DFT results

formula	symmetry	system	theory	remark	result
MnI2	P-3m1	-	r²SCAN	-	volume 35.6 Å³/atom
LiAgBr₂	No. 156	-	r2SCAN+rVV10	-	electrons per atom (filled shells, Ag 4d) 9.9; band centre from the valence band top (filled shells, Ag 4d) -2.15 eV; electrons per atom (filled shells, Br 4p) 5.6; band centre from the valence band top (filled shells, Br 4p) -2.59 eV
Sc2Ir3In	P-3m1	-	r²SCAN	metallic, and in good metals electrons carry most of the heat	bulk over shear modulus 2.03; longitudinal sound speed 4.89 km/s; transverse sound speed 2.67 km/s; mean sound speed 2.97 km/s; Debye temperature 347 K; minimum lattice thermal conductivity 0.88 W/(m K)
MnNi₁₄Ge	No. 123	-	r²SCAN	-	electrons per atom (filled shells, Ge 4p) 3.2; band centre from the Fermi level (filled shells, Ge 4p) -5.05 eV
ordered Mg₀.₂₅Hg₀.₂₅Cd₀.₅S	No. 121	Ni replacing Mg	r2SCAN+rVV10 with HSE06 band edges	-	zero phonon line (electron capture at charge +1) 1.59 eV; relaxation energy (electron capture at charge +1) 0.33 eV; mean phonon energy (electron capture at charge +1) 30 meV; lower bound on the Huang Rhys factor (electron capture at charge +1) 11.0; classical barrier to nonradiative capture (electron capture at charge +1) 1.20 eV; emission peak if radiative (electron capture at charge +1) 1.26 eV
ordered Mg₀.₇₅Zn₀.₂₅In₃	No. 123	-	r²SCAN	metallic, and in good metals electrons carry most of the heat	bulk over shear modulus 5.64; longitudinal sound speed 2.93 km/s; transverse sound speed 1.11 km/s; mean sound speed 1.26 km/s; Debye temperature 130 K; minimum lattice thermal conductivity 0.34 W/(m K)
NaBa₄Sb₃O₁₂	No. 229	Ba-on-Na antisite	r2SCAN with HSE06 band edges	further charges may be stable	transition level above valence band (+1/0) 3.57 eV; transition level below conduction band (+1/0) 0.01 eV
TlAgPbCl4	P21/m	-	r2SCAN+rVV10	-	mean Bader basin volume (Tl) 30.9 Å³; mean Bader basin volume (Ag) 20.5 Å³; mean Bader basin volume (Pb) 23.3 Å³; mean Bader basin volume (Cl) 28.8 Å³
LiGaMo₂O₈	No. 2	electrons in the conduction band	r2SCAN + spin-orbit coupling	The electrons are so heavy that they may hop rather than move in bands, which the calculation assumes	highest power factor over relaxation time (300 K) 7.8 ×10¹⁰ W/(m K² s); highest power factor over relaxation time (600 K) 9.2 ×10¹⁰ W/(m K² s); highest power factor over relaxation time (900 K) 9.8 ×10¹⁰ W/(m K² s)
ordered ZnS₀.₇₅Te₀.₂₅	No. 8	-	GGA-PBEsol	-	mean electron effective mass 0.15 m_e
NiCoFeO₄	No. 74	-	r²SCAN	-	mean spins with what they induce (Ni) 1.72 μB; mean spins with what they induce (Fe) 4.72 μB
HfCuAl₂	No. 63	-	r²SCAN	-	resistivity times mean free path along worst axis 19.0 ×10⁻¹⁶ Ω m²
ordered Mg₀.₅Zn₀.₅S	No. 156	-	r2SCAN+U, scaled to measurement	-	energy of Mn²⁺'s emission from r2SCAN+U 1.89 eV
Ca4ZnGa2	R-3m	-	r²SCAN	-	permittivity at 633 nm (ε1) -1.7; permittivity at 633 nm (ε2) 10
Fe₃CoCr₈O₁₆	No. 115	-	PBE+U	-	volume 11.1 Å³/atom
Cu₂NiGeO₄	No. 42	-	r2SCAN+U	-	log moment slope with log volume -0.08; hydrostatic bulk modulus 124 GPa
Sr₃Sb₂	No. 164	-	r2SCAN+rVV10	-	energy above hull 26 meV/atom; cohesive energy 3.52 eV/atom; density 4.41 g/cm³; formation energy with spin-orbit coupling -1.231 eV/atom
LiFe(AsO4)(CO3)	P1	-	r2SCAN+U	-	electron density of states mass 15 m_e; effective density of conduction states at 300 K 1.4e+21 per cm³; distance to the next conduction band of its spin 0.23 eV; hole mass 27 m_e; hole density of states mass 12 m_e; effective density of valence states at 300 K 1.1e+21 per cm³
BaGaB4O8(OH)·H2O	P-1	-	r2SCAN shifted to the HSE06 gap	-	onset of direct absorption at 1 per μm 7.30 eV; calculated onset above band gap 0.46 eV; onset of direct absorption at 10 per μm 8.27 eV; direct absorption at 589 nm 0.00 per μm; efficiency of an ideal solar cell 0.5 μm thick by direct absorption 0.0 %
CaMoO4	I41/amd	-	r²SCAN	-	mean phonon frequency (Ca) 203 cm-1; mean phonon frequency (Mo) 298 cm-1; mean phonon frequency (O) 424 cm-1
C₁₉H₂₀O₄	No. 1	-	r2SCAN+rVV10	-	nearest neighbours (C–H) 1.08 Å; nearest neighbours (C–O) 1.20 Å; nearest neighbours (C–C) 1.33 Å
Ba₂CdAs₂	No. 36	-	HSE	-	formation energy -1.11 eV/atom
BaPtAuSb₂	No. 11	-	r2SCAN+rVV10	-	mean Bader charge (Ba) 1.32 e; mean Bader charge (Pt) -0.89 e; mean Bader charge (Au) -0.82 e; mean Bader charge (Sb) 0.19 e
Pd₆Cu₅Ag	No. 65	-	r²SCAN	-	absorption of a small sphere in water (400 to 700 nm) 21 μm²/μm³; absorption of a small sphere in water (700 to 1350 nm) 4.9 μm²/μm³